Calculated properties

At the r2SCAN+rVV10 level, CdCaSrP<sub>2</sub> (space group Cmc2<sub>1</sub>) shows a highest phonon frequency of 327 cm-1, a highest longitudinal phonon frequency at gamma of 327 cm-1, a mean phonon frequency of 173 cm-1, a Debye temperature of the mean phonon frequency of 331 K, a widest phonon gap of 0 cm-1 and a zero point energy of 32.1 meV/atom.